First-principles data

With PBEsol+DMFT, we obtain for FeIr2Al4 (space group I4/mmm) an electronic heat capacity coefficient γ of 7.021 mJ/(mol K²).

Calculations on HfTi3C3Si (space group R3m) (-0.5% uniaxial strain along [0001]) with PBEsol+DMFT yield an electronic heat capacity coefficient γ of 5.936 mJ/(mol K²).

With PBEsol+DMFT, we obtain for Co2RuSi2 (space group R3m) an electronic heat capacity coefficient γ of 20.530 mJ/(mol K²).

Calculations on Cu3MoAs2 (space group P-4m2) with PBEsol+DMFT yield an electronic heat capacity coefficient γ of 4.674 mJ/(mol K²).

Calculations on Hf3TiC2N2 (space group P-6m2) with PBEsol+DMFT yield an electronic heat capacity coefficient γ of 6.304 mJ/(mol K²).

Calculations on Rh2Al3 (space group I4/mmm) with PBEsol+DMFT yield an electronic heat capacity coefficient γ of 7.185 mJ/(mol K²).

With PBEsol+DMFT, we obtain for Heusler NbCo2Al (space group Fm-3m) (+4.5% shear strain between [001] and [110]) an electronic heat capacity coefficient γ of 27.408 mJ/(mol K²).

With PBEsol+DMFT, we obtain for TaTi2SiC4 (space group P3m1) (-4.5% biaxial strain in the (10-10) plane) an electronic heat capacity coefficient γ of 5.384 mJ/(mol K²).

With PBEsol+DMFT, we obtain for Hf3TaRh2 (space group P4/mmm) an electronic heat capacity coefficient γ of 8.460 mJ/(mol K²).

Calculations on Mg4RhAg3 (space group P4/mmm) with PBEsol+DMFT yield an electronic heat capacity coefficient γ of 6.088 mJ/(mol K²).

Calculations on TiAgCo4 (space group F-43m) with PBEsol+DMFT yield an electronic heat capacity coefficient γ of 78.72 mJ/(mol K²).

With PBEsol+DMFT, we obtain for Co3SiGe2 (space group P-3m1) an electronic heat capacity coefficient γ of 26.316 mJ/(mol K²).

Calculations on ScNi2Si (space group P63/mmc) with PBEsol+DMFT yield an electronic heat capacity coefficient γ of 5.240 mJ/(mol K²).

With PBEsol+DMFT, we obtain for Ni3Au (space group P63/mmc) an electronic heat capacity coefficient γ of 101.00 mJ/(mol K²).

Calculations on the (100) surface of LaFe2PN (space group Cmcm) (7.5 Å film) with PBEsol+DMFT yield an electronic heat capacity coefficient γ of 24.160 mJ/(mol K²).

With PBEsol+DMFT, we obtain for CrAl12 (space group Im-3) an electronic heat capacity coefficient γ of 9.79 mJ/(mol K²).

Calculations on Fe3Ga (space group Pm-3n) with PBEsol+DMFT yield an electronic heat capacity coefficient γ of 112.64 mJ/(mol K²).

With PBEsol+DMFT, we obtain for the (100) LaRhPtAl2 surface (space group P4/nmm) (6.5 Å film) an electronic heat capacity coefficient γ of 6.420 mJ/(mol K²).

Calculations on NiLi3 (space group P4/mmm) with PBEsol+DMFT yield an electronic heat capacity coefficient γ of 8.444 mJ/(mol K²).

With PBEsol+DMFT, we obtain for MnP-type vanadium monosulfide (VS) an electronic heat capacity coefficient γ of 7.064 mJ/(mol K²).

Calculations on IrCo3 (space group Imm2) with PBEsol+DMFT yield an electronic heat capacity coefficient γ of 49.76 mJ/(mol K²).

With PBEsol+DMFT, we obtain for RhNiZn2 (space group Fm-3m) an electronic heat capacity coefficient γ of 4.728 mJ/(mol K²).

With PBEsol+DMFT, we obtain for HfZr2TiN4 (space group P-6m2) an electronic heat capacity coefficient γ of 5.816 mJ/(mol K²).

With PBEsol+DMFT, we obtain for PdPtH6 (space group R-3) an electronic heat capacity coefficient γ of 2.408 mJ/(mol K²).